Within r²SCAN, YPd5As in P4/mmm is found to have a phonon energy below which half of the resistivity at 77 K lies of 12 meV. CaIrSn2 in Cmcm was studied in PBEsol + SOC, where its phonon energy below which half of the resistivity at 77 K lies equals 12 meV.